Calculated properties

## C34H32N2S2 (space group P-1)
r2SCAN+rVV10 results
mean Bader basin volume (C): 10.3 Å³
mean Bader basin volume (H): 6.6 Å³
mean Bader basin volume (N): 10.2 Å³
mean Bader basin volume (S): 25.1 Å³

## Y3Ni7B2 (space group R-3m)
r²SCAN results
mean Bader basin volume (Y): 14.3 Å³
mean Bader basin volume (Ni): 14.0 Å³
mean Bader basin volume (B): 8.2 Å³

## magnesium hexafluorosilicate (space group R-3, no. 148)
r²SCAN results
mean Bader basin volume (Mg): 4.5 Å³
mean Bader basin volume (Si): 2.3 Å³
mean Bader basin volume (F): 13.8 Å³

## lanthanum tantalum germanide (LaTa4Ge2) (space group Cmmm, no. 65)
r²SCAN results
mean Bader basin volume (La): 21.4 Å³
mean Bader basin volume (Ta): 18.5 Å³
mean Bader basin volume (Ge): 22.0 Å³

## ordered HfNiSn0.5Ge0.5 (space group Pm, no. 6)
r²SCAN results
mean Bader basin volume (Hf): 14.5 Å³
mean Bader basin volume (Ni): 16.3 Å³
mean Bader basin volume (Sn): 23.2 Å³
mean Bader basin volume (Ge): 20.7 Å³

## bismuth (space group Cmcm, no. 63)
r2SCAN+rVV10 results
mean Bader basin volume (Bi): 33.7 Å³

## Al2CoFe2Hf2Rh (space group P-4m2, no. 115)
r²SCAN results
mean Bader basin volume (Hf): 12.3 Å³
mean Bader basin volume (Fe): 16.1 Å³
mean Bader basin volume (Co): 17.4 Å³
mean Bader basin volume (Rh): 21.9 Å³
mean Bader basin volume (Al): 7.3 Å³

## Li3PaTe4 (space group P2/c)
r2SCAN+rVV10 results
mean Bader basin volume (Li): 4.2 Å³
mean Bader basin volume (Pa): 21.9 Å³
mean Bader basin volume (Te): 46.0 Å³

## EuO6SrTiZr (space group F-43m, no. 216)
r²SCAN results
mean Bader basin volume (Sr): 16.5 Å³
mean Bader basin volume (Eu): 17.8 Å³
mean Bader basin volume (Zr): 9.5 Å³
mean Bader basin volume (Ti): 6.6 Å³
mean Bader basin volume (O): 13.3 Å³

## La-Pd-Al compound La3Pd2Al4 (space group C2/m, no. 12)
r²SCAN results
mean Bader basin volume (La): 23.0 Å³
mean Bader basin volume (Pd): 28.9 Å³
mean Bader basin volume (Al): 21.1 Å³

## manganese platinum selenide (MnPt3Se8) (space group R-3m, no. 166)
r2SCAN+rVV10 results
mean Bader basin volume (Mn): 10.4 Å³
mean Bader basin volume (Pt): 17.4 Å³
mean Bader basin volume (Se): 25.9 Å³

## Na14Mg2O9 (space group P-3)
r²SCAN results
mean Bader basin volume (Na): 9.2 Å³
mean Bader basin volume (Mg): 5.3 Å³
mean Bader basin volume (O): 22.9 Å³